Task: estimate the DFT (r2SCAN) result for CTe₃Zr₃ (space group P2₁/m, monoclinic).
Answer: volume of the unit cell (14 atoms) 328.2 Å³ and volume per atom 23.44 Å³

Q: What does SevenNet-l3i5 (machine-learned potential) give for CdRh₂Se₄ (space group C2/m, monoclinic)?
A: The volume of the unit cell is 308.0 Å³ and the number of atoms in the cell is 14.

Q: What does DFT (r2SCAN) give for L21 GaIr₂Mn?
A: The volume of the unit cell (16 atoms) is 221.8 Å³.

Task: estimate the PBE+D3(BJ) result for Zr3S4Se2 (space group C2/m).
Answer: volume of the unit cell (Z = 2) 409.2 Å³

Q: What does PBE+U give for CoO₆TeV (space group P4₂nm, tetragonal)?
A: The volume of the unit cell is 197.6 Å³, the number of atoms in the cell is 18 and the volume per atom is 10.98 Å³.

Q: What does DFT (r2SCAN) give for As₃K₂ (space group Fmmm, orthorhombic)?
A: The volume of the unit cell is 1278 Å³, the number of formula units Z is 8 and the volume per atom is 31.96 Å³.

Q: What does DFT-PBEsol give for GeSeTe (space group I212121)?
A: The volume of the unit cell is 358.4 Å³ and the number of formula units Z is 4.

Task: estimate the PBE+D3(BJ) result for CuSnO2 (space group P4mm).
Answer: volume of the unit cell (Z = 1) 59.95 Å³